Computed values

| Crystal | Space group | Method | Result |
|---|---|---|---|
| InLi$_5$F$_8$ | I$\bar{4}$m2 | r²SCAN | cell volume 263.8 Å³; number of atoms in the cell 28; volume per atom 9.423 Å³ |
| Ir$_5$Ta | C2/m | GGA-PBEsol | cell volume 174.1 Å³; number of formula units Z 2; volume per atom 14.51 Å³ |